formula & space group & method & remark & result \\
\hline
RbScTe4 & P4/nbm & r²SCAN+rVV10 & - & total spin moment 0.00 μB/formula unit \\
Fe4Ir & I4/m & r2SCAN & - & total magnetic moment per formula unit 12.01 μB \\
In3Ti2Zr2 & Cmmm & r2SCAN & - & total magnetic moment 0.00 μB/formula unit \\
CoGeS4 & R-3m & r²SCAN+rVV10 & the magnetic order is undecided & magnetic moment per formula unit 0.25 μB \\
CoF5Fe & P21/c & PBE+U & - & net moment 0.00 μB/formula unit \\
BF5Li2 & I41/amd & r²SCAN+rVV10 & - & magnetic moment 0.00 μB per formula unit \\
B2Ba2MnO6 & R-3m & r²SCAN+rVV10 & not the ground state & total magnetic moment per formula unit 5.00 μB \\
Ga2MnV & P4/mmm & r2SCAN & - & net moment 0.00 μB/formula unit \\
Cl6FeInMg & P312 & MS-B86bl & another spin order may be lower & total spin moment 3.89 μB per formula unit \\
Al2FeIr2MnTa2 & P-4m2 & HSE06 & another spin order may be lower & net magnetic moment 1.00 μB per formula unit \\
Lu7Ru2Te2 & Imm2 & r²SCAN+rVV10 & the magnetic order is undecided & magnetic moment 1.06 μB per formula unit \\
IrO5Y & C2/c & r2SCAN & - & total spin moment 0.00 μB/formula unit \\